## InAg6Mg2 (#136)
DFT-r2SCAN results
quadrupole coupling size (In): 38.2 MHz
highest NQR line (In): 6.10 MHz

## PdIr2Hf (#123)
DFT-r2SCAN results
quadrupole coupling size (Pd): 36.4 MHz
highest NQR line (Pd): 10.9 MHz

## BaSrCa2Se4 (P2/m)
r²SCAN+rVV10 results
quadrupole coupling size (Sr): 9.79 MHz
highest NQR line (Sr): 1.61 MHz

## C18H28MnN6O2S2 (#2)
r²SCAN+rVV10 results
quadrupole coupling size (O): 10.6 MHz
highest NQR line (O): 2.91 MHz
field gradient Vzz (S): 21.1 ×10²¹ V/m²
field gradient's asymmetry (S): 0.10
quadrupole coupling size (S): 35.3 MHz
highest NQR line (S): 17.7 MHz

## NbMoS4 (P-6m2)
r²SCAN+rVV10 results
quadrupole coupling size (Mo): 4.45 MHz
highest NQR line (Mo): 1.33 MHz

## Sn4AlPt3La2 (#115)
DFT-r2SCAN results
quadrupole coupling size (Al): 7.70 MHz
highest NQR line (Al): 2.31 MHz

## Au2NiSb6 (#162)
r²SCAN+rVV10 results
quadrupole coupling size (Sb): 97.6 MHz
highest NQR line (Sb): 27.5 MHz

## Al2Cu4TiHf (#123)
DFT-r2SCAN results
quadrupole coupling size (Ti): 4.11 MHz
highest NQR line (Ti): 0.880 MHz
field gradient Vzz (Cu): 0.48 ×10²¹ V/m²
field gradient's asymmetry (Cu): 0.78
quadrupole coupling size (Cu): 2.57 MHz
highest NQR line (Cu): 1.41 MHz

## VAl2F9 (#164)
r²SCAN+U results
quadrupole coupling size (V): 10.6 MHz
highest NQR line (V): 2.26 MHz

## Ru4SrP3 (#123)
DFT-r2SCAN results
quadrupole coupling size (Ru): 44.9 MHz
highest NQR line (Ru): 13.4 MHz

## WNaCsS4 (#11)
r²SCAN+rVV10 results
quadrupole coupling size (Na): 1.29 MHz
highest NQR line (Na): 0.701 MHz
field gradient Vzz (W): 3.67 ×10²¹ V/m²
field gradient's asymmetry (W): 0.96

## norsethite barium magnesium carbonate (#166)
DFT-r2SCAN results
quadrupole coupling size (O): 7.53 MHz
highest NQR line (O): 1.99 MHz

## Ba2Li2TeO6 (#166)
DFT-r2SCAN results
quadrupole coupling size (O): 6.19 MHz
highest NQR line (O): 1.86 MHz

## SrAsSe3 (P21/c)
r²SCAN+rVV10 results
quadrupole coupling size (As): 7.85 MHz
highest NQR line (As): 4.38 MHz

## Zr2Co3Zn (R-3m)
DFT-r2SCAN results
quadrupole coupling size (Co): 23.6 MHz
highest NQR line (Co): 5.05 MHz
field gradient Vzz (Zn): -2.48 ×10²¹ V/m²
field gradient's asymmetry (Zn): 0.00
quadrupole coupling size (Zn): 7.33 MHz
highest NQR line (Zn): 2.20 MHz

## La2Ni4GeP3 (P-4m2)
DFT-r2SCAN results
quadrupole coupling size (Ge): 69.8 MHz
highest NQR line (Ge): 11.6 MHz

## RhMoV2 (#123)
DFT-r2SCAN results
quadrupole coupling size (Mo): 3.69 MHz
highest NQR line (Mo): 1.11 MHz
field gradient Vzz (Rh): -7.18 ×10²¹ V/m²
field gradient's asymmetry (Rh): 0.00

## C12H12N2O2 (P21/c)
r²SCAN+rVV10 results
quadrupole coupling size (N): 4.12 MHz
highest NQR line (N): 3.32 MHz

## TiCoZn2 (P21/m)
DFT-r2SCAN results
quadrupole coupling size (Co): 18.1 MHz
highest NQR line (Co): 3.75 MHz

## CoY6Sb2 (#189)
r²SCAN+rVV10 results
quadrupole coupling size (Sb): 34.3 MHz
highest NQR line (Sb): 10.3 MHz

## RhNiCaGe2 (#119)
DFT-r2SCAN results
quadrupole coupling size (Ge): 24.2 MHz
highest NQR line (Ge): 3.83 MHz

## ScTaAl2 (Pmmm)
DFT-r2SCAN results
quadrupole coupling size (Ta): 1695 MHz
highest NQR line (Ta): 359 MHz
field gradient Vzz (Al): -2.55 ×10²¹ V/m²
field gradient's asymmetry (Al): 0.05
quadrupole coupling size (Al): 9.04 MHz
highest NQR line (Al): 2.71 MHz

## CsH2ClF8 (#2)
DFT-r2SCAN results
quadrupole coupling size (H): 0.272 MHz
highest NQR line (H): 0.205 MHz
field gradient Vzz (Cl): -0.78 ×10²¹ V/m²
field gradient's asymmetry (Cl): 0.65
quadrupole coupling size (Cl): 1.54 MHz
highest NQR line (Cl): 0.822 MHz

## CoCs2Se2 (#72)
r²SCAN+rVV10 results
quadrupole coupling size (Co): 20.7 MHz
highest NQR line (Co): 4.23 MHz
field gradient Vzz (Se): -8.69 ×10²¹ V/m²
field gradient's asymmetry (Se): 0.05

## MgLaCa (#129)
DFT-r2SCAN results
quadrupole coupling size (La): 12.6 MHz
highest NQR line (La): 2.70 MHz
field gradient Vzz (Mg): -0.06 ×10²¹ V/m²
field gradient's asymmetry (Mg): 0.00

## Nb2Ta2Ti5 (#2)
DFT-r2SCAN results
quadrupole coupling size (Nb): 23.6 MHz
highest NQR line (Nb): 3.77 MHz

## CoMnTa (#74)
DFT-r2SCAN results
quadrupole coupling size (Mn): 19.0 MHz
highest NQR line (Mn): 5.59 MHz
field gradient Vzz (Co): -5.55 ×10²¹ V/m²
field gradient's asymmetry (Co): 0.92
quadrupole coupling size (Co): 56.3 MHz
highest NQR line (Co): 11.0 MHz

## Ba2PtAu6Bi (C2/m)
DFT-r2SCAN results
quadrupole coupling size (Bi): 593 MHz
highest NQR line (Bi): 93.6 MHz

## Tl3IBr2 (#164)
r²SCAN+rVV10 results
quadrupole coupling size (Br): 9.99 MHz
highest NQR line (Br): 5.00 MHz

## Ni9CrTi2 (#123)
DFT-r2SCAN results
quadrupole coupling size (Cr): 1.56 MHz
highest NQR line (Cr): 0.781 MHz

## Ga2Mn3Ho3Si (#189)
DFT-r2SCAN results
quadrupole coupling size (Ga): 11.8 MHz
highest NQR line (Ga): 6.51 MHz
field gradient Vzz (Si): -0.93 ×10²¹ V/m²
field gradient's asymmetry (Si): 0.28

## TiZrCSb (#164)
DFT-r2SCAN results
quadrupole coupling size (Ti): 7.05 MHz
highest NQR line (Ti): 1.51 MHz
field gradient Vzz (Sb): -24.0 ×10²¹ V/m²
field gradient's asymmetry (Sb): 0.00
quadrupole coupling size (Sb): 315 MHz
highest NQR line (Sb): 94.5 MHz